Calculated properties

Calculations on double perovskite Sr2CaIrO6 with DFT (r2SCAN) (remark: not the ground state) yield a unit cell volume (20 atoms) of 275.3 Å³ and a volume per atom of 13.77 Å³.

Calculations on In2Sb2Se3Te3 (Cm) with PBE+D3(BJ) yield a unit-cell volume of 562.9 Å³, a number of formula units Z of 2 and a volume per atom of 28.15 Å³.

Calculations on SrTaNb2O6 (Amm2, #38) with DFT-PBEsol yield a cell volume (Z = 2) of 250.7 Å³.

Calculations on ScGaY2N4 (P-42m, #111) with PET-OMat-S (machine-learned potential) yield a volume of the conventional unit cell of 125.3 Å³ and a number of formula units Z of 1.

Calculations on KLaTi2O6 (Fm-3m, #225) with DFT-PBE yield a unit cell volume of 486.1 Å³ and a number of atoms in the cell of 40.

Calculations on Cu2CmO4 (I4_1/a, #88) with r2SCAN+U yield a cell volume (28 atoms) of 321.2 Å³.

Calculations on cubic yttrium(III) oxide (Ia-3, #206) with DFT (r2SCAN) yield a unit cell volume of 1194 Å³ and a number of formula units Z of 16.

With PET-OMat-S (machine-learned potential), we obtain for In2GaAlAs4 (Pmm2) a unit cell volume (8 atoms) of 212.3 Å³ and a volume per atom of 26.53 Å³.

Calculations on In2Ga2AlSb5 (C2, #5) with DFT-PBEsol (remark: doubtful: it relaxed to a cell whose proportions differ from the given one's by over 8%) yield a unit-cell volume of 622.2 Å³ and a number of atoms in the cell of 20.

Calculations on Ag4Br3Cl (Pm-3m) with DFT-PBEsol yield a volume of the conventional unit cell (8 atoms) of 178.5 Å³.

With DFT-PBEsol, we obtain for Sr3RuSe6 (R-3c, #167) a unit cell volume (hexagonal axes, 60 atoms) of 1459 Å³.

With PET-OMat-S (machine-learned potential), we obtain for TiCrN2 (R-3m) a conventional cell volume (hexagonal axes, Z = 3) of 109.6 Å³.